First-principles data

Calculations on Cd3GeBr8 (R-3m) with r2SCAN+rVV10 yield a distance to the next valence band of 0.84 eV.
Calculations on ordered TlIn₀.₅Al₀.₅F₃ (R-3) with r2SCAN meta-GGA yield a distance to the next valence band of 1.87 eV.
With r2SCAN meta-GGA, we obtain for Sr₅(BO₃)₃F (Pnma) a distance to the next valence band of 0.00 eV.
With r2SCAN meta-GGA, we obtain for holmium gallium garnet (Ho₃Ga₅O₁₂) (Ia-3d) a distance to the next valence band of 0.00 eV.
Calculations on RbBe₂AlF₈ (R-3m) with r2SCAN meta-GGA yield a distance to the next valence band of 0.00 eV.
With r2SCAN meta-GGA, we obtain for cesium pentafluorotellurate(IV) (CsTeF₅) (Pnma) a distance to the next valence band of 0.00 eV.
With r2SCAN meta-GGA, we obtain for Ca3AlAs3 (Pnma) a distance to the next valence band of 0.00 eV.
With r2SCAN meta-GGA, we obtain for LaHfSbO6 (P312) a distance to the next valence band of 0.04 eV.
With r2SCAN+rVV10, we obtain for Ag₃VTe₄ (Pmn2₁) a distance to the next valence band of 0.65 eV.
With r2SCAN meta-GGA, we obtain for Na₃Ta₃WN₈ (R-3m) a distance to the next valence band of 0.00 eV.
Calculations on RbAg₂ZnF₅ (Immm) with r2SCAN meta-GGA yield a distance to the next valence band of 0.16 eV.
With r2SCAN+rVV10, we obtain for Y₃Ag₃ZrTe₈ (R-3m) a distance to the next valence band of 0.00 eV.
Calculations on CaS2O7 (P-1) with r2SCAN meta-GGA yield a distance to the next valence band of 0.01 eV.
Calculations on C₁₈H₂₀N₂O₆S₂ (C2) with r2SCAN+rVV10 yield a distance to the next valence band of 0.53 eV.
With r2SCAN meta-GGA, we obtain for SmCuTeS (Pbca) a distance to the next valence band of 0.00 eV.
With r2SCAN meta-GGA, we obtain for NaNdO₂ (I4₁/amd) a distance to the next valence band of 0.00 eV.
With r2SCAN meta-GGA, we obtain for Cs₂Be₃Se₄ (Ibam) a distance to the next valence band of 0.02 eV.
Calculations on durangite (NaAl(AsO₄)F) with r2SCAN meta-GGA yield a distance to the next valence band of 0.22 eV.
Calculations on Rb₂PdWS₄ (Fddd) with r2SCAN+rVV10 yield a distance to the next valence band of 0.23 eV.
With r2SCAN+rVV10, we obtain for TiSnO₃ (I4/m) a distance to the next valence band of 1.04 eV.
Calculations on RbSbTeO₆ (P312) with r2SCAN meta-GGA yield a distance to the next valence band of 0.01 eV.
Calculations on scandium(III) sulfide (Sc₂S₃) (R-3c) with r2SCAN meta-GGA yield a distance to the next valence band of 0.00 eV.
With r2SCAN+rVV10, we obtain for K2SeBr2Cl4 (I4/mmm) a distance to the next valence band of 0.59 eV.
With r2SCAN meta-GGA, we obtain for K₃Ag₃ZnF₈ (R-3m) a distance to the next valence band of 0.00 eV.
Calculations on NaScSeS (R3m) with r2SCAN meta-GGA yield a distance to the next valence band of 0.00 eV.
With r2SCAN meta-GGA, we obtain for NaHf₂(AsO₄)₃ (R-3c) a distance to the next valence band of 0.00 eV.
Calculations on magnesium hexafluorogermanate (MgGeF₆) (R-3) with r2SCAN meta-GGA yield a distance to the next valence band of 0.00 eV.
With r2SCAN meta-GGA, we obtain for CaLaGa₃O₇ (Cmm2) a distance to the next valence band of 0.01 eV.
With r2SCAN meta-GGA, we obtain for BaBiGaO₄ (P2₁/m) a distance to the next valence band of 0.00 eV.
With r2SCAN+rVV10, we obtain for C₇H₁₁NO₇ (P2₁) a distance to the next valence band of 0.00 eV.
Calculations on Rb3HfF7 (Cm) with r2SCAN meta-GGA yield a distance to the next valence band of 0.00 eV.
Calculations on Na3InSb2 (P21/c) with r2SCAN+rVV10 yield a distance to the next valence band of 0.00 eV.